DFT results

| Compound | Symmetry | System | Method | Remark | Result |
|---|---|---|---|---|---|
| La2GaSbO7 | No. 74 | - | DFT-r2SCAN | - | vibrational entropy at 50 K 16 J/(mol K); vibrational entropy at 100 K 58 J/(mol K); vibrational entropy at 200 K 151 J/(mol K); vibrational entropy at 298 K 230 J/(mol K); vibrational entropy at 600 K 398 J/(mol K); vibrational entropy at 1000 K 532 J/(mol K) |
| Hf4In2BN | No. 164 | - | DFT-r2SCAN | - | distance to the convex hull 35 meV per atom; E_coh 5.98 eV/atom; electronic DOS g(EF) 0.34 per eV per atom; γ_bare 6.32 mJ/(mol K²); mass density 11.27 g cm⁻³; DFT+SOC formation energy -0.828 eV/atom |
| NiPd3 | No. 139 | - | DFT-r2SCAN | - | distance to the convex hull 44 meV per atom; E_coh 4.22 eV/atom; electronic DOS g(EF) 1.07 per eV per atom; γ_bare 10.08 mJ/(mol K²); mass density 11.2 g cm⁻³ |
| Sr3ScP3 | No. 62 | - | r2SCAN+rVV10 | - | vibrational entropy at 50 K 24.5 J/(mol K); vibrational entropy at 100 K 78.4 J/(mol K); vibrational entropy at 200 K 169.4 J/(mol K); vibrational entropy at 298 K 232.4 J/(mol K); vibrational entropy at 600 K 350.0 J/(mol K); vibrational entropy at 1000 K 438.2 J/(mol K) |
| HfZr2NiPd3As4 | No. 6 | - | DFT-r2SCAN | - | distance to the convex hull 17 meV per atom; E_coh 5.08 eV/atom; electronic DOS g(EF) 0.13 per eV per atom; γ_bare 3.3 mJ/(mol K²); mass density 8.91 g cm⁻³; DFT+SOC formation energy -0.879 eV/atom |
| TiNbVSn | No. 216 | - | DFT-r2SCAN | - | distance to the convex hull 42 meV per atom; E_coh 5.03 eV/atom; electronic DOS g(EF) 0.08 per eV per atom; γ_bare 0.72 mJ/(mol K²); mass density 7.44 g cm⁻³; DFT+SOC formation energy -0.263 eV/atom |
| SrCaSnN | No. 63 | - | DFT-r2SCAN | - | distance to the convex hull 38 meV per atom; E_coh 3.80 eV/atom; electronic DOS g(EF) 0.15 per eV per atom; γ_bare 1.44 mJ/(mol K²); mass density 4.54 g cm⁻³; DFT+SOC formation energy -0.817 eV/atom |
| ZnP | No. 2 | - | DFT-r2SCAN | - | constant-volume heat capacity at 50 K 14.0 J/(mol K); constant-volume heat capacity at 100 K 26.8 J/(mol K); constant-volume heat capacity at 200 K 40.0 J/(mol K); constant-volume heat capacity at 298 K 44.8 J/(mol K); constant-volume heat capacity at 600 K 48.6 J/(mol K); constant-volume heat capacity at 1000 K 49.4 J/(mol K) |
| NbCoGa2 | No. 123 | - | PBEsol+DMFT | - | Sommerfeld coefficient γ 9.820 mJ/(mol K²) |
| Ge-Te-Sb-Se glass (31 at.% Te, 14 at.% Sb and 11 at.% Se, balance Ge) | - | - | r2SCAN+rVV10 | a learned potential made the glass | S_vib(300 K) 5.27 k_B per atom; zero-point vibrational energy 22.7 meV per atom |
| V4Fe | No. 87 | external pressure of 6 GPa | PBEsol+DMFT | - | Sommerfeld coefficient γ 12.210 mJ/(mol K²) |
| La2Rh3SnGe4 | No. 115 | - | DFT-r2SCAN | - | distance to the convex hull 81 meV per atom; E_coh 5.09 eV/atom; electronic DOS g(EF) 0.40 per eV per atom; γ_bare 9.5 mJ/(mol K²); mass density 8.38 g cm⁻³; DFT+SOC formation energy -0.788 eV/atom |
| Ni2CuSn4 | No. 166 | - | DFT-r2SCAN | - | distance to the convex hull 13 meV per atom; E_coh 3.87 eV/atom; electronic DOS g(EF) 0.33 per eV per atom; γ_bare 5.46 mJ/(mol K²); mass density 8.35 g cm⁻³; DFT+SOC formation energy -0.115 eV/atom |
| Na4Pd3IrO8 | C2/m | - | DFT-r2SCAN | - | distance to the convex hull 58 meV per atom; E_coh 4.02 eV/atom; electronic DOS g(EF) 0.07 per eV per atom; γ_bare 2.7 mJ/(mol K²); mass density 6.37 g cm⁻³; DFT+SOC formation energy -1.129 eV/atom |
| ReNbS4 | No. 160 | - | PBEsol+DMFT | - | Sommerfeld coefficient γ 12.264 mJ/(mol K²) |
| CoAgNi6 | No. 10 | - | PBEsol+DMFT | - | Sommerfeld coefficient γ 227.60 mJ/(mol K²) |
| La3BiO7 | No. 63 | - | DFT-r2SCAN | - | vibrational entropy at 50 K 28 J/(mol K); vibrational entropy at 100 K 85 J/(mol K); vibrational entropy at 200 K 195 J/(mol K); vibrational entropy at 298 K 279 J/(mol K); vibrational entropy at 600 K 454 J/(mol K); vibrational entropy at 1000 K 590 J/(mol K) |
| Hf6Zr3O | No. 36 | - | DFT-r2SCAN | - | distance to the convex hull 21 meV per atom; E_coh 6.40 eV/atom; electronic DOS g(EF) 0.51 per eV per atom; γ_bare 12.0 mJ/(mol K²); mass density 10.92 g cm⁻³; DFT+SOC formation energy -0.596 eV/atom |
| Ca3Mg2Al | Cmmm | - | DFT-r2SCAN | - | distance to the convex hull 43 meV per atom; E_coh 2.34 eV/atom; electronic DOS g(EF) 0.64 per eV per atom; γ_bare 9.12 mJ/(mol K²); mass density 1.86 g cm⁻³ |
| Mn2Pd8Zn | No. 12 | - | DFT-r2SCAN | - | distance to the convex hull 24 meV per atom; E_coh 4.07 eV/atom; electronic DOS g(EF) 0.48 per eV per atom; γ_bare 12.5 mJ/(mol K²); mass density 10.51 g cm⁻³ |
| NbTe2 (niobium(IV) telluride) | No. 194 | sheet, 1L nanosheet | PBEsol+DMFT | - | Sommerfeld coefficient γ 7.929 mJ/(mol K²) |
| Ca3PdAu8 | No. 160 | - | DFT-r2SCAN | - | distance to the convex hull 68 meV per atom; E_coh 3.71 eV/atom; electronic DOS g(EF) 0.36 per eV per atom; γ_bare 10.2 mJ/(mol K²); mass density 12.29 g cm⁻³; DFT+SOC formation energy -0.583 eV/atom |
| FeAsSe | No. 14 | - | DFT-r2SCAN | - | vibrational entropy at 50 K 3.0 J/(mol K); vibrational entropy at 100 K 17.4 J/(mol K); vibrational entropy at 200 K 50.7 J/(mol K); vibrational entropy at 298 K 76.2 J/(mol K); vibrational entropy at 600 K 125.7 J/(mol K); vibrational entropy at 1000 K 163.2 J/(mol K) |
| Ni7PtSi8 | No. 2 | - | r2SCAN, harmonic | - | lattice vibrational entropy (r2SCAN, T = 298 K) 381 J/(mol K); maximum Γ-point phonon frequency ω_max (r²SCAN, no non-analytic term correction) 431 1/cm; r²SCAN minimum phonon frequency (negative if imaginary, otherwise set to 0) 0 1/cm; lowest optical phonon frequency ω_opt(Γ) in r2SCAN (< 0 if imaginary) 92 1/cm; r2SCAN phonon frequency averaged over all modes 253 1/cm; vibrational zero-point energy at the r²SCAN level 47.1 meV per atom |